NbSiAs (P4/nmm), (001) facet by RPBE => E<sub>ad</sub> of H using RPBE 0.24 eV, energy of adsorption of CH<sub>3</sub> (GGA-RPBE) 0.83 eV, difference in adsorption energy (H minus CH<sub>3</sub>) calculated with the RPBE functional -0.59 eV
Mg2Pt2BiSb (R3m), (0001) surface by RPBE => E<sub>ad</sub> of H using RPBE -0.18 eV, energy of adsorption of CH<sub>3</sub> (GGA-RPBE) 1.01 eV, difference in adsorption energy (H minus CH<sub>3</sub>) calculated with the RPBE functional -1.19 eV
A15 Nb<sub>3</sub>Sb, (100) facet by RPBE => E<sub>ad</sub> of H using RPBE -0.79 eV
MgAlSi (Pnma), (001) surface by RPBE => E<sub>ad</sub> of H using RPBE -0.17 eV
intermetallic YPtZn (Pnma), (210) facet by RPBE => E<sub>ad</sub> of H using RPBE -0.23 eV
full-Heusler Rh<sub>2</sub>MnGe, (110) facet by RPBE => E<sub>ad</sub> of H using RPBE -0.52 eV, energy of adsorption of CH<sub>3</sub> (GGA-RPBE) 0.89 eV, difference in adsorption energy (H minus CH<sub>3</sub>) calculated with the RPBE functional -1.41 eV
GdCoGa2 (Cmmm), (010) surface by RPBE => E<sub>ad</sub> of H using RPBE -0.20 eV, energy of adsorption of CH<sub>3</sub> (GGA-RPBE) 0.57 eV, difference in adsorption energy (H minus CH<sub>3</sub>) calculated with the RPBE functional -0.77 eV